## LaInBi3 (space group P21/m)
r2SCAN+rVV10 results
ΔE_hull: 122 meV atom⁻¹
cohesive energy: 3.33 eV/atom
density of states at the Fermi level: 0.32 per eV per atom
γ_bare: 3.70 mJ/(mol K²)
density ρ: 9.06 g/cm^3
ΔE_f with SOC: -0.426 eV/atom

## Sc3Ni7Cu2 (space group R-3m)
DFT (r2SCAN) results
ΔE_hull: 9 meV atom⁻¹
cohesive energy: 4.74 eV/atom
density of states at the Fermi level: 0.70 per eV per atom
γ_bare: 19.8 mJ/(mol K²)
density ρ: 7.11 g/cm^3

## BaYCoMnO5 (space group Cm)
r2SCAN+U results
ΔE_hull: 40 meV atom⁻¹
density of states at the Fermi level: 0.11 per eV per atom
γ_bare: 2.34 mJ/(mol K²)
density ρ: 6.05 g/cm^3

## Ti2FeNi (space group P4/mmm)
DFT (r2SCAN) results
ΔE_hull: 21 meV atom⁻¹
cohesive energy: 4.96 eV/atom
density of states at the Fermi level: 0.92 per eV per atom
γ_bare: 8.64 mJ/(mol K²)
density ρ: 6.55 g/cm^3

## Hf3Ge2 (space group P4/mbm)
DFT (r2SCAN) results
ΔE_hull: 0.0 meV atom⁻¹
cohesive energy: 6.13 eV/atom
density of states at the Fermi level: 0.60 per eV per atom
γ_bare: 7.15 mJ/(mol K²)
density ρ: 12.06 g/cm^3
ΔE_f with SOC: -0.761 eV/atom

## rubidium graphite (RbC8) (space group Fddd)
DFT (r2SCAN) results
ΔE_hull: 0.0 meV atom⁻¹
cohesive energy: 6.91 eV/atom
density of states at the Fermi level: 0.20 per eV per atom
γ_bare: 4.14 mJ/(mol K²)
density ρ: 2.51 g/cm^3
measured: Sommerfeld coefficient 5.814 mJ/(mol K²) (low-temperature calorimetry)

## Ca4MgAu (space group F-43m)
DFT (r2SCAN) results
ΔE_hull: 0.0 meV atom⁻¹
cohesive energy: 2.61 eV/atom
density of states at the Fermi level: 0.92 per eV per atom
γ_bare: 12.96 mJ/(mol K²)
density ρ: 3.24 g/cm^3
ΔE_f with SOC: -0.377 eV/atom

## Rh2AuSn (space group Fm-3m)
DFT (r2SCAN) results
ΔE_hull: 38 meV atom⁻¹
cohesive energy: 4.63 eV/atom
density of states at the Fermi level: 0.31 per eV per atom
γ_bare: 2.92 mJ/(mol K²)
density ρ: 13.48 g/cm^3
ΔE_f with SOC: -0.246 eV/atom

## Ca8PdAg2 (space group Cm)
DFT (r2SCAN) results
ΔE_hull: 77 meV atom⁻¹
cohesive energy: 2.62 eV/atom
density of states at the Fermi level: 0.70 per eV per atom
γ_bare: 18.0 mJ/(mol K²)
density ρ: 2.91 g/cm^3

## HfTi2NiPd3As4 (space group Pm)
DFT (r2SCAN) results
ΔE_hull: 18 meV atom⁻¹
cohesive energy: 4.79 eV/atom
density of states at the Fermi level: 0.14 per eV per atom
γ_bare: 3.7 mJ/(mol K²)
density ρ: 8.66 g/cm^3
ΔE_f with SOC: -0.777 eV/atom

## LaMg3Pd2 (space group C2/m)
DFT (r2SCAN) results
ΔE_hull: 61 meV atom⁻¹
cohesive energy: 3.42 eV/atom
density of states at the Fermi level: 0.48 per eV per atom
γ_bare: 6.78 mJ/(mol K²)
density ρ: 5.33 g/cm^3

## Ce2CrN3 (space group Immm)
DFT (r2SCAN) results
ΔE_hull: 0.0 meV atom⁻¹
cohesive energy: 5.78 eV/atom
density of states at the Fermi level: 0.38 per eV per atom
γ_bare: 5.34 mJ/(mol K²)
density ρ: 7.59 g/cm^3

## Ni2MnSe4 (space group C2/m)
DFT (r2SCAN) results
ΔE_hull: 57 meV atom⁻¹
cohesive energy: 3.70 eV/atom
density of states at the Fermi level: 0.49 per eV per atom
γ_bare: 8.05 mJ/(mol K²)
density ρ: 6.34 g/cm^3

## Fe2Ni3Ir (space group P21/m)
DFT (r2SCAN) results
ΔE_hull: 42 meV atom⁻¹
cohesive energy: 5.18 eV/atom
density of states at the Fermi level: 0.48 per eV per atom
γ_bare: 6.72 mJ/(mol K²)
density ρ: 11.26 g/cm^3
ΔE_f with SOC: -0.111 eV/atom

## Mo2Co6P3 (space group Pmmn)
DFT (r2SCAN) results
ΔE_hull: 94 meV atom⁻¹
cohesive energy: 4.86 eV/atom
density of states at the Fermi level: 0.70 per eV per atom
γ_bare: 18.0 mJ/(mol K²)
density ρ: 8.42 g/cm^3

## Sr3SnN (space group Pm-3m)
r2SCAN+rVV10 results
ΔE_hull: 10 meV atom⁻¹
cohesive energy: 3.64 eV/atom
density of states at the Fermi level: 0.76 per eV per atom
γ_bare: 8.90 mJ/(mol K²)
density ρ: 4.64 g/cm^3
ΔE_f with SOC: -0.821 eV/atom

## Sc4MgFe (space group F-43m)
DFT (r2SCAN) results
ΔE_hull: 100 meV atom⁻¹
cohesive energy: 3.70 eV/atom
density of states at the Fermi level: 0.96 per eV per atom
γ_bare: 13.62 mJ/(mol K²)
density ρ: 3.27 g/cm^3

## CoNi3 (space group I4/mmm)
DFT (r2SCAN) results
ΔE_hull: 25 meV atom⁻¹
cohesive energy: 4.66 eV/atom
density of states at the Fermi level: 1.17 per eV per atom
γ_bare: 11.00 mJ/(mol K²)
density ρ: 9.25 g/cm^3

## Ni5Ga2Ge (space group I4/mmm)
DFT (r2SCAN) results
ΔE_hull: 67 meV atom⁻¹
cohesive energy: 4.37 eV/atom
density of states at the Fermi level: 0.42 per eV per atom
γ_bare: 7.92 mJ/(mol K²)
density ρ: 9.12 g/cm^3

## In4SbTe3 (space group I4/mmm)
r2SCAN+rVV10 results
ΔE_hull: 42 meV atom⁻¹
cohesive energy: 2.95 eV/atom
density of states at the Fermi level: 0.33 per eV per atom
γ_bare: 6.24 mJ/(mol K²)
density ρ: 6.89 g/cm^3
ΔE_f with SOC: -0.333 eV/atom

## Ba2YSe3 (space group C2/m)
r2SCAN+rVV10 results
ΔE_hull: 34 meV atom⁻¹
cohesive energy: 5.06 eV/atom
density of states at the Fermi level: 0.32 per eV per atom
γ_bare: 4.50 mJ/(mol K²)
density ρ: 5.39 g/cm^3

## Ti5Au2C3 (space group R-3m)
DFT (r2SCAN) results
ΔE_hull: 14 meV atom⁻¹
cohesive energy: 6.11 eV/atom
density of states at the Fermi level: 0.69 per eV per atom
γ_bare: 16.2 mJ/(mol K²)
density ρ: 8.47 g/cm^3
ΔE_f with SOC: -0.816 eV/atom

## La2CoAgIn (space group P4/mmm)
DFT (r2SCAN) results
ΔE_hull: 168 meV atom⁻¹
cohesive energy: 3.78 eV/atom
density of states at the Fermi level: 0.82 per eV per atom
γ_bare: 9.60 mJ/(mol K²)
density ρ: 6.91 g/cm^3

## La3YMg (space group C2/m)
DFT (r2SCAN) results
ΔE_hull: 28 meV atom⁻¹
cohesive energy: 3.56 eV/atom
density of states at the Fermi level: 0.86 per eV per atom
γ_bare: 10.20 mJ/(mol K²)
density ρ: 5.11 g/cm^3